Simulation summary

Pd14Y2B5 in I41/amd by r2SCAN meta-GGA → unit cell volume (Z = 4) 1157 Å³
PbSnLa2O2 in P4mm by HISS → cell volume V (6 atoms) 142.1 Å³
CaCu in Pm-3m by DFT-LDA → volume of the conventional unit cell (2 atoms) 40.04 Å³
Ga9Zn5Ge5BN20 in I-4 by r2SCAN meta-GGA → volume of the unit cell 880.0 Å³, number of formula units Z 2, volume per atom 11.00 Å³
Ba2CuO3 in Immm by r2SCAN meta-GGA → cell volume (Z = 2) 204.3 Å³
AlGaTe2Se in Cmc21 by rVV10 → cell volume V 559.7 Å³, number of formula units Z 4
OsTi4La7O21 in P3c1 by r2SCAN+U → cell volume V (Z = 2) 820.4 Å³
KYbSiS4 in P21 by r2SCAN meta-GGA → unit-cell volume (Z = 2) 345.2 Å³
CdPb2O2IBr in Cm by r2SCAN+rVV10 → volume of the unit cell (Z = 2) 339.1 Å³
CdHg3SeTe3 in Pmm2 by optB88-vdW → unit cell volume 284.1 Å³, number of atoms in the cell 8
Pb2HfNbO6 in Pmm2 by SevenNet-0 (machine-learned potential) → conventional cell volume (Z = 1) 142.8 Å³, volume per atom 14.28 Å³
VNbHf2O8F2 in Cm by r2SCAN meta-GGA → conventional cell volume 455.4 Å³, number of formula units Z 2
YbTaO4 in I41/amd by HSE06 hybrid DFT → cell volume V (24 atoms) 336.2 Å³
BaMg3Te4 in Pm-3m by PET-OMAD-S (machine-learned potential) → cell volume 248.4 Å³, number of atoms in the cell 8, volume per atom 31.04 Å³
SnSiO4 in I41md by rigid-ion Morse (force field) → cell volume V 245.0 Å³, number of formula units Z 4
Mg5CdTe2SSe3 in Pmm2 by vdW-DF2 → conventional cell volume (12 atoms) 292.3 Å³
VCu2KSe4 in Ama2 by r2SCAN meta-GGA → conventional cell volume 793.9 Å³, number of formula units Z 4
NbTaGe2As6 in R-3m by r2SCAN+rVV10 → unit cell volume (hexagonal axes) 660.6 Å³, number of formula units Z 3, volume per atom 22.02 Å³
olivine LiFeAsO4 in Pnma by r2SCAN+U → unit cell volume 313.6 Å³, number of atoms in the cell 28
PbZnSe2 in P-4m2 by r2SCAN meta-GGA → volume of the unit cell 120.2 Å³, number of atoms in the cell 4
ordered Cd0.75Hg0.25Te in P3m1 by PET-OMAD-S+D3(BJ) (machine-learned potential) → unit-cell volume 264.5 Å³, number of atoms in the cell 8
Sc2NiInO6 in R3 by CHGNet 0.3.0 (machine-learned potential) → unit-cell volume (hexagonal axes) 352.3 Å³, number of formula units Z 3
Rb4CeTb3S8 in R-3m by r2SCAN+rVV10 → unit-cell volume (hexagonal axes, Z = 3) 1332 Å³, volume per atom 27.75 Å³
PtCaGe in P213 by r2SCAN meta-GGA → unit cell volume 269.2 Å³, number of formula units Z 4